DFT (r2SCAN) run on Cu3F12HgRb4 (Im-3m) finished: V/N = 15 Å³ per atom
r²SCAN with HSE06 band edges run on Ho3S6Tb (P2_1/m), S vacancy (V_{S}), 2e site, x = 0.11, y = 0.25, z = 0.96, in the growth limit that most favours the defect (remark: further charges may be stable) finished: midgap formation energy = -0.03 eV
DFT (r2SCAN) run on GaMgS4Y (Imma) finished: optical dielectric constant = 5.91, lattice contribution to the static dielectric constant = 7.28, optical refractive index = 2.43, optical birefringence = 0.010, below-bandgap Fresnel reflectance = 0.174, electronic dipole polarizability = 22.5 Å³ per formula unit
DFT (r2SCAN) run on CuHfZn11 (C2/m) finished: principal EFG component Vzz at the Hf site = -2.90 ×10²¹ V/m², Hf quadrupolar asymmetry parameter ηQ = 0.33, Hf NQCC (absolute value) = 236 MHz, Hf NQR frequency ν_NQR (highest line) = 50.0 MHz, principal EFG component Vzz at the Cu site = -1.02 ×10²¹ V/m², Cu quadrupolar asymmetry parameter ηQ = 0.46